barium samarium manganese oxide Ba5Sm8Mn4O21 (I4/m, no. 87), for T = 600 K / r²SCAN+U / phononic part of the thermal conductivity for heat flow along the crystallographic a axis 1.3 W m⁻¹ K⁻¹ / κph ∥ b 1.3 W m⁻¹ K⁻¹ / lattice thermal conductivity along [001] 1.6 W m⁻¹ K⁻¹